Simulation summary

At the DFT-r2SCAN level, Ca₂GePt in Amm2 shows an enthalpy of formation of -0.86 eV/atom.
According to r2SCAN-L, Ge₂S₃Te in P3m1 (remark: doubtful: it includes the strain energy of another functional's geometry) has an enthalpy of formation of -0.13 eV/atom.
At the r2SCAN+D4 level, Cu₂GaInSe₄ in I4̄ shows an enthalpy of formation of -0.45 eV/atom.
At the r2SCAN+rVV10 level, C15H10ClNO in P-1 shows an enthalpy of formation of -0.01 eV/atom.
According to DFT-r2SCAN, As₂Bi₂Rh₃ in P2₁/c has an enthalpy of formation of -0.34 eV/atom.
According to r2SCAN+U, Cl₆LiSnV in P3̄1c has an enthalpy of formation of -1.47 eV/atom.
At the SCAN+rVV10 level, CNb₃ in Immm (remark: doubtful: it includes the strain energy of another functional's geometry) shows an enthalpy of formation of -0.29 eV/atom.
At the SCAN+rVV10 level, CaGaN in P4₂/mmc shows an enthalpy of formation of -0.53 eV/atom.
According to optB86b-vdW, Sr4IrAg3 in R-3m (remark: doubtful: it includes the strain energy of another functional's geometry) has an enthalpy of formation of -0.24 eV/atom.
According to DFT-r2SCAN, F₁₀FrLu₃ in P3m1 has an enthalpy of formation of -4.19 eV/atom.
According to DFT-r2SCAN, BaO₈TiV₂ in C2/m has an enthalpy of formation of -2.98 eV/atom.
According to r2SCAN+rVV10, Pb₂Se₆Tl₃U in C2/m has an enthalpy of formation of -0.84 eV/atom.
According to r2SCAN+rVV10, Br₂Cl₂Nb in Immm has an enthalpy of formation of -1.35 eV/atom.
According to N12, InMo₃ in Pm3̄n has an enthalpy of formation of 0.12 eV/atom.
At the DFT-r2SCAN level, LiO₆SbW in Pbcn shows an enthalpy of formation of -2.06 eV/atom.
At the r2SCAN+rVV10 level, C8H16N4S2 in C2/c shows an enthalpy of formation of -0.10 eV/atom.
According to DFT-PBEsol, CdHgO₆Zn₄ in P3m1 has an enthalpy of formation of -1.16 eV/atom.
At the r2SCAN+rVV10 level, Ruddlesden–Popper Cd₂Cl₇Cs₃ shows an enthalpy of formation of -1.95 eV/atom.
According to DFT-r2SCAN, TiNiP in P-62m has an enthalpy of formation of -1.09 eV/atom.
At the DFT-r2SCAN level, CuAu5 in Cmmm shows an enthalpy of formation of -0.01 eV/atom.
At the DFT-r2SCAN level, Au₂Os₂TaTi₂ in I4/mmm shows an enthalpy of formation of -0.44 eV/atom.
At the DFT-r2SCAN level, Ni₄ScY in F4̄3m shows an enthalpy of formation of -0.42 eV/atom.
At the DFT-r2SCAN level, MoW in Fd3̄m shows an enthalpy of formation of 0.00 eV/atom.
According to DFT-PBEsol, N₃NbTiV in Cm has an enthalpy of formation of -1.39 eV/atom.
According to DFT-PBEsol, Cd3Zn2Se2S2Te in Imm2 has an enthalpy of formation of -0.58 eV/atom.
At the DFT-r2SCAN level, Cu₂Lu₄O₇ in P2₁/m shows an enthalpy of formation of -3.01 eV/atom.
According to r2SCAN+SOC, Ca₂Ga₂Sr in I4/mmm (remark: doubtful: it includes the strain energy of another functional's geometry) has an enthalpy of formation of -0.34 eV/atom.
According to DFT-r2SCAN, ScZr2PdCu2Al3 in Amm2 has an enthalpy of formation of -0.61 eV/atom.
According to DFT-HSE06, Mo2Rh in Cmme has an enthalpy of formation of 0.01 eV/atom.
According to r2SCAN+U, BaCaFe₄O₇ in Cc has an enthalpy of formation of -2.11 eV/atom.
At the DFT-r2SCAN level, BBa₂CuO₅ in I4̄2m shows an enthalpy of formation of -2.32 eV/atom.
According to DFT-r2SCAN, GaLa₂Rh₃ in R3̄m has an enthalpy of formation of -0.86 eV/atom.